Calculated properties

With r²SCAN+rVV10, we obtain for YCu5(10-10) on a Zr2Ni(101) substrate a work of separation (WoS) of 3.41 J/m2, a shortest nearest-neighbour distance across the interface of 2.46 Å and a contact potential difference Φ(YCu5) − Φ(Zr2Ni) of 0.769 eV.